Computed values

compound & symmetry & theory & remark & result \\
\hline
Lu1 N2 Nb1 & P63/mmc, hexagonal & r2SCAN+rVV10 & - & magnetic moment 0.00 μB per formula unit \\
O1 Se1 V1 & P21/m, monoclinic & r2SCAN+rVV10 & the magnetic order is undecided & magnetic moment 0.00 μB per formula unit \\
B1 Ga2 N8 P3 & R3, rhombohedral & DFT (r2SCAN) & - & net magnetic moment 0.00 μB/formula unit \\
As1 K1 Zn1 & P63/mmc, hexagonal & DFT (r2SCAN) & - & net magnetic moment 0.00 μB/formula unit \\
A15 V3Al & - & SCAN & other calculations of this phase find no net moment & total spin moment 1.92 μB/formula unit \\
Fe5 P3 Sr1 & Cmcm, orthorhombic & DFT-PBE & other calculations of this phase find no net moment & total magnetic moment per formula unit 5.26 μB \\
Cd2 Eu1 P1 Sb1 & P3m1, trigonal & DFT (r2SCAN) & another spin order may be lower & magnetic moment 6.97 μB/formula unit \\
LaCrO4F & Pnma & BEEF-vdW & - & net magnetic moment 0.00 μB/formula unit \\
α-PbO2-type MgH2 & - & hybrid DFT (HSE06) & - & net moment 0.00 μB/formula unit \\
Cr1 N4 Nb3 & C2/m, monoclinic & DFT-PBEsol & not the ground state & magnetic moment per formula unit 2.34 μB \\
Ga3 In1 O20 Zn14 & Pm, monoclinic & DFT (r2SCAN) & - & magnetic moment 0.00 μB per formula unit \\
Ca2 O4 Ru1 & Cmce, orthorhombic & DFT-PBEsol & - & net magnetic moment 1.16 μB/formula unit \\
As2 La4 Na1 Te3 & R-3m, rhombohedral & DFT (r2SCAN) & - & net magnetisation 0.00 μB per formula unit \\
As1 Mo3 & I-42m, tetragonal & DFT (r2SCAN) & - & total spin moment per formula unit 0.00 μB \\
TiCrB3 & Cmcm & DFT (r2SCAN) & - & total spin moment 0.00 μB per formula unit \\
Ca1 Rb1 Sb1 & P4/nmm, tetragonal & r2SCAN+rVV10 & - & net magnetisation 0.00 μB per formula unit \\